Simulation summary

1. C$_{19}$N(110) (P$\bar{1}$): r2SCAN+rVV10 (remark: may be polar) surface energy σ 3.6 J/m2